Calculated properties

According to HSE06, tetragonal Cr1 O10 Si4 Zn1 (space group P4/ncc, no. 130) has a computed band gap Eg of 4.43 eV.
According to r2SCAN, orthorhombic B4 Mg1 Os3 (space group Cmcm, no. 63) has an average Bader charge of Mg of 1.67 e, an average Bader charge of Os of -0.36 e and an average Bader charge of B of -0.15 e.
At the r2SCAN level, monoclinic Ca1 Ge2 Zn4 (space group P2/m, no. 10) shows a worst-axis ρ0λ of 18.1 ×10⁻¹⁶ Ω m².
According to WC, monoclinic ordered Sc2P0.5As0.5Bi (space group P2/m, no. 10) has a computed band gap Eg of 0.00 eV.
At the r2SCAN with HSE06 band edges level, VIr on top of GaN (000-1) (remark: this method failed its lab check) shows an electron Schottky barrier of 0.28 eV and a hole Schottky barrier of 2.87 eV.
According to r2SCAN+rVV10 with HSE06 band edges, Mg2SiO4 (100) on top of hexagonal CdS (10-10) has a valence band discontinuity ΔEv (positive if higher in Mg2SiO4) of -1.34 eV and a conduction band discontinuity ΔEc (positive if higher in Mg2SiO4) of 3.25 eV.
At the r2SCAN+rVV10 with HSE06 band edges level, Co_Cd in wurtzite CdS (space group P6_3mc, no. 186) shows an emission bandwidth at 300 K for electron capture by a center of charge +1 of 0.29 eV.
According to r2SCAN, BaAgTl3 (space group I4mm) has a density ρ of 9.39 g cm⁻³, an E_compound − E_competing phases of 19 meV per atom, a cohesive energy of 2.53 eV/atom and a density of states at the Fermi energy of 0.47 per eV per atom.
According to r2SCAN+rVV10, trigonal Ca1 Cl6 Sc1 Tl1 (space group P-31c, no. 163) has a shortest Sc–Cl distance of 2.50 Å, a shortest Ca–Cl distance of 2.72 Å and a shortest Tl–Cl distance of 3.15 Å.
According to r2SCAN, monoclinic NiP2 (space group C2/c) has an average ion-clamped dielectric constant of 21.83.
At the HSE06 level, Fe_Si in melt-quenched amorphous Si4N2O5 (mean over sites) (remark: this method failed its lab check in oxides; a learned potential made the glass; HSE06 spreads holes too much in silica; only 1 of 6 sites gave a value) shows an effective Hubbard U in charge state 0 of 1.58 eV.
According to r2SCAN, Cr_Ti in orthorhombic Ca1 O4 Ti2 (space group Cmcm, no. 63) (1 in 12) has a lattice parameter a of 3.077 Å, a cell parameter along the b axis of 9.698 Å, a c of 10.03 Å, an average distance from the dopant site to its 6 nearest neighbors of 2.023 Å and a ΔV/V (per-atom volumes) of 0.033 %.